DFT results

According to PET-MAD-S 1.6 (machine-learned potential), Ti2MoZr6N3 (C2/m) (-3% uniaxial deformation along [010]) (remark: without LO-TO splitting) has a maximum zone-center phonon frequency (no LO-TO splitting) of 677 cm^-1.
At the r2SCAN+rVV10 level, HgSnS (P21/m) (remark: without LO-TO splitting) shows a maximum zone-center phonon frequency (no LO-TO splitting) of 255 cm^-1.
At the r²SCAN level, Ba2RuH6 (Fm-3m) shows a mean vibrational wavenumber of the Ba sublattice of 90 cm^-1, a mean vibrational wavenumber of the Ru sublattice of 166 cm^-1 and a mean vibrational wavenumber of the H sublattice of 1006 cm^-1.
According to r²SCAN, KScS2 (R-3m) (temperature: 300 K) has a cutoff frequency for 50% of the phonon heat transport in 100 nm grains of 111 cm^-1 and a cutoff frequency for 90% of the phonon heat transport in 100 nm grains of 245 cm^-1.